Simulation summary

When the 155Gd Mössbauer spectrum of AuRhGd2 in Amm2 is calculated with DFT-r2SCAN, the average Mössbauer isomer shift (IS) referenced to a source in a matrix of SmPd3 is 0.15 mm/s.